At the DFT (r2SCAN) level, cubic ZnO<sub>2</sub> (under biaxial strain of +0.5% in the (110) plane) shows a density of 5.560 g/cm³, a mean distance to the nearest neighbour of 1.687 Å, a shortest distance from O to its first shell of neighbours of 1.482 Å, a longest distance from O to its first shell of neighbours of 1.483 Å and a strain normal to the (110) plane of -0.437 %. In experiments on unstrained ZnO2 (Pa-3), the density is 5.5 g/cm³. According to DFT (r2SCAN), CoRu<sub>4</sub>Ir<sub>4</sub> (space group I4/mmm) has a nearest neighbours (Ru–Ru) of 2.62 Å, a nearest neighbours (Ir–Ir) of 2.67 Å and a nearest neighbours (Co–Ir) of 2.68 Å.